{"compound": "Be3TeSe2", "space_group": "I-4m2", "system": "Li dopant on a Be site (LiBe)", "method": "r²SCAN+rVV10, against HSE06's band edges", "acceptor transition level of the dopant relative to the valence-band maximum [eV]": 0.79, "distance of the deepest charge transition level from the closer band edge [eV]": 0.79}